DFT results

KO$_{4}$RbW (C2/m, #12) | r²SCAN | total spin moment 0.00 μB/formula unit
AlCa$_{2}$CrO$_{5}$ (Ima2, #46) | r²SCAN+U | magnetic moment per formula unit 0.00 μB
Ge$_{2}$S$_{14}$Y$_{6}$Zn (P3, #143) | r²SCAN | magnetic moment 0.00 μB per formula unit
BCo$_{2}$ (I4/mmm, #139) | HSE06 (remark: another spin order may be lower) | magnetic moment per formula unit 2.13 μB